DFT results

- Rb2WCl2F4 [C2/m]: r2SCAN+U shifted to the HSE06 gap static index of refraction (electronic only) 1.64, ε_∞ 2.68, refractive index at a wavelength of 589 nm 1.66, Δn (long-wavelength limit) 0.120, Δn(589 nm) 0.133, direct absorption onset at α = 1 μm⁻¹ 3.95 eV